{"compound": "LiThPt₂Ga₂", "space_group": "P3̄m1", "method": "r2SCAN", "density of electronic states at ε_F [per eV per atom]": 0.50}